1. La3Ag2In in P4/mmm: r²SCAN Fermi-level density of states 0.90 per eV per atom
2. MgZrTi2C in P4/mmm, No. 123: r²SCAN Fermi-level density of states 0.34 per eV per atom
3. La6RuRhPt2 in R3, No. 146: r²SCAN Fermi-level density of states 0.69 per eV per atom
4. LaCo6As4 in P-6m2, No. 187: r²SCAN Fermi-level density of states 0.54 per eV per atom
5. Ca2Al3Ge in R-3m, No. 166: r²SCAN Fermi-level density of states 0.38 per eV per atom
6. YMg5Rh2 in Immm, No. 71: r²SCAN Fermi-level density of states 0.44 per eV per atom
7. alpha-MoB2 in P6/mmm: r²SCAN Fermi-level density of states 0.49 per eV per atom
8. Ba2Zn2Sn3 in Cmcm: r²SCAN Fermi-level density of states 0.36 per eV per atom
9. SrAu6Ga2 in C2/m, No. 12: r²SCAN Fermi-level density of states 0.30 per eV per atom
10. Sc4Ag3Al in R-3m, No. 166: r²SCAN Fermi-level density of states 0.71 per eV per atom
11. Cu6AlGe in Pmm2, No. 25: r²SCAN Fermi-level density of states 0.28 per eV per atom
12. NiAu5 in Cmmm: r²SCAN Fermi-level density of states 0.43 per eV per atom